DFT results

compound & space group & system & theory & result \\
\hline
monoclinic Sn5S2Br6 & C2/m & - & r2SCAN+rVV10 & energy of formation -0.72 eV per atom \\
orthorhombic SrTiSi2O7 & Cmcm & [001] axis strained uniaxially by -0.75% & DFT (r2SCAN) & energy relative to the unstrained cell 0.582 meV/atom; uniaxial stress, positive in tension -1.997 GPa \\
Heusler Ni2ZnGe & - & - & phonons alone in PBEsol, at 300 K & mean free path of electrons at 300 K 5.4 nm \\
orthorhombic Cu3TaSe2S2 & Cmm2 & - & r2SCAN with spin–orbit coupling & undoped conductivity over relaxation time (a, 900 K) 0.00012 ×10¹⁸ per Ω m s; undoped conductivity over relaxation time (b, 900 K) 0.00012 ×10¹⁸ per Ω m s; undoped conductivity over relaxation time (c, 900 K) 0.00011 ×10¹⁸ per Ω m s \\